According to PET-MAD, on structures that it relaxed and DFT didn't, a (110) slab of B2 CoZr (Pm-3m) (remark: on (110), next to Co and Zr) has a dissociative adsorption energy of H2O with fragments on neighboring sites, relaxed and evaluated with a machine-learned potential of -2.85 eV.